Compound, Space group, System, experiment, Method, Remark, Result
AgPt, #129, 2/2 superlattice, -, HSE06, -, theoretical VBM–CBM gap 0.00 eV
KNiAsO4·H2O, Pmn21, -, -, r²SCAN+U, -, mean Ni spin magnetic moment including the spin polarization it induces 2 μB
Ba2ScSbO6, Fm-3m, -, -, r2SCAN, -, "lattice thermal conductivity along the a axis at 300 K from the Boltzmann transport equation with r2SCAN 8.98 W/mK; lattice thermal conductivity along the b axis at 300 K (BTE, r2SCAN) 8.98 W/mK; lattice contribution to the c-axis thermal conductivity at 300 K from Boltzmann transport theory at the r2SCAN level 8.98 W/mK; r2SCAN BTE mean free path Λ_50 at 50% thermal conductivity accumulation at 300 K 63.3 nm; isotopically pure average lattice thermal conductivity at 300 K (r2SCAN, BTE) 9.02 W/mK; 4ph scattering rate Γ_4ph normalised by the total rate for heat-carrying modes at 300 K (BTE with r2SCAN force constants) 6.4 %"
Al3NPAs, #44, -, -, PBEsol, -, min. optical phonon freq. at Γ (imag. as negative) 96.56 1/cm
Y2WO6, #136, -, "Y2WO6 (P21/m): density = 6630 kg/m³, or 6.63 g/cm³", r2SCAN, -, modulus of elasticity in shear 72.6 GPa; modulus of elasticity in tension 191 GPa; Poisson's ratio 0.32; ρ 6.24 g/cm^3; inverse volume compressibility 174 GPa; universal elastic anisotropy index 1.8
EuLu2F8, C2/m, -, -, r²SCAN shifted to the HSE06 gap, -, lowest photon energy with direct absorption coefficient α_dir ≥ 1 μm⁻¹ 4.58 eV; theoretical energy difference ΔE (absorption onset minus band gap) 0.59 eV; lowest photon energy with direct absorption coefficient α_dir ≥ 10 μm⁻¹ 6.68 eV; optical absorption coefficient for vertical transitions at a wavelength of 589 nm 0.00 per μm; ideal solar conversion efficiency of a 0.5 micron thick PV cell without phonon-assisted absorption 0.0 %
Ba5SrS6, #12, -, -, r²SCAN+rVV10 and r²SCAN, -, Fröhlich coupling constant α for holes 2.96; hole polaron binding energy 100 meV; effective mass of the hole polaron 1.8 m_0; mean energy of the longitudinal polar phonons 32 meV
CsClF6, #148, "neutral H_i center, 24-atom simulation cell", -, r²SCAN+D3(BJ)-ATM, -, net spin magnetic moment per cell 1 μB; highest spin magnetic moment among all atomic sites 0.449 μB
Zr3O5(O2), Immm, -, -, r²SCAN+rVV10, -, formation energy -3.15 eV atom⁻¹
BiFe2Cl8, #12, -, -, r²SCAN+U+rVV10, -, E_above_hull 119 meV atom⁻¹; ρ 3.34 g/cm^3; ΔE_f with SOC -0.974 eV atom⁻¹
BaCdSbF, #129, "Si_Sb center, 25% Si doping", -, r2SCAN, -, unit-cell edge length a 4.534 Å; average bond length at the dopant site (4 nearest neighbors) 2.738 Å; change in average atomic volume -2.281 %
InGa3Se4, #186, -, -, r²SCAN+rVV10, -, E_above_hull 19 meV atom⁻¹; E_coh 3.47 eV atom⁻¹; ρ 5.17 g/cm^3
Y4Bi3, #220, -, -, r²SCAN+rVV10, -, net magnetization 0.42 Bohr magnetons per atom
HfZrGe2O8, I-4m2, -, -, r2SCAN, -, electron eff. mass (ab plane) 0.66 m_0; electron effective mass m_e* along the c direction 0.44 m_0
Tl6SeI4, #128, -, -, r²SCAN+rVV10 and r²SCAN, -, strongest infrared line wavenumber 61 1/cm; maximum IR mode intensity 414 km/mol; ΣI_IR 1286 km/mol; highest polar LO phonon frequency 141 1/cm
film of BeSiN2(010) [Pna2_1] on CaGe2O5(100) [P-1], -, -, -, r²SCAN+rVV10 with HSE06 band edges, -, valence band lineup (BeSiN2 measured from CaGe2O5) 1.68 eV; conduction band lineup (BeSiN2 measured from CaGe2O5) 3.51 eV
Hf2ZrNi4Sb4, #121, -, -, r2SCAN, signs depend on the cell's orientation, bare electronic contribution to r41 1.59 pm/V; bare electronic contribution to r63 1.55 pm/V
Ba3SrAsSbBr2, #6, -, -, PET-MAD-S 1.6 (machine-learned potential), -, atomic volume 39.4 Å^3/atom
Rb2K5Au3O2, I4/mmm, -, -, r2SCAN, -, m_e* 0.56 m_0
Lu3Au3Sb4, I-43d, at 600 K, -, r2SCAN, -, phonon frequency at 50% of cumulative κ_lat (grain size 100 nm) 26 1/cm; phonon frequency at 90% of cumulative κ_lat (grain size 100 nm) 85 1/cm
beta-GaTe, -, "v_Ga center, at the allowed chemical potentials that minimize its formation energy", -, r²SCAN+rVV10 with HSE06 band edges, further charges may be stable, defect formation energy at the valence band maximum (q = +1) 2.23 eV; defect formation energy at the valence band maximum (q = 0) 1.58 eV; defect formation energy at the valence band maximum (q = -1) 1.62 eV; defect formation energy at the valence band maximum (q = -2) 2.54 eV; defect formation energy at the valence band maximum (q = -3) 3.62 eV
B2 IrAl, Pm-3m, -, -, "MACE-MPA-0 (a learned potential that was trained on PBE), at its own relaxed structure and not DFT's", -, atomic volume 13.6 Å^3/atom
Y3Ni2Pd, #123, -, -, r2SCAN, -, mean imaginary part of the interband dielectric function from 800 to 2500 nm 12
Ca3GdSb3, Cc, -, -, r²SCAN+rVV10, -, effective electron mass in the b direction 0.89 m_0; electron m* at 8° relative to the a axis 0.97 m_0; effective electron mass at 8° to the ab-plane normal 1.7 m_0
Mn2Si2O7, #63, -, -, r²SCAN+U, -, principal EFG component V_zz at the Si site 3.48 ×10²¹ V/m²; η_Q(Si) 0.79
amorphous InGaZnO4, -, "Ni on Ga's site, mean over sites", -, HSE06, this method missed its lab check; a learned potential made the glass, "+1 → 0 charge transition level above the valence band top, atoms fixed in the relaxed structure of charge state +1 1.66 eV; E_C − E_t, vertical transition +1 → 0 1.02 eV; -1 → 0 charge transition level above the valence band top, atoms fixed in the relaxed structure of charge state -1 0.49 eV; E_C − E_t, vertical transition -1 → 0 2.20 eV"
amorphous Fe50Co38B12, -, -, -, r2SCAN, a learned potential made the glass, mass density 7.91 g/cm^3
W4MoO12, #1, -, -, r²SCAN+U, -, m_e* 0.81 m_0
yavapaiite-type BaGe(PO4)2, -, (001)-oriented surface, -, r2SCAN, -, surface energy σ 0.86 J/m^2
Np2Te3, #62, -, -, r²SCAN+rVV10, -, theoretical VBM–CBM gap 0.19 eV
CoPSe, P213, on the lattice of RhPSe, -, r2SCAN, without LO-TO splitting, highest-frequency Γ mode without LO–TO splitting 361 1/cm
Ba2InCrTe5, #36, -, -, r²SCAN+rVV10, -, atomic volume 34.4 Å^3/atom